Simulation summary

Within DFT (r2SCAN), trigonal Ag2 Pt3 (P-3m1, No. 164) is found to have an energy above hull of 29 meV/atom, a cohesive energy of 4.59 eV/atom, a states at Fermi level of 0.68 per eV per atom, an unenhanced Sommerfeld coefficient of 8.00 mJ/(mol K²), a density of 16.73 g/cm³ and a formation energy with spin-orbit coupling of -0.028 eV/atom.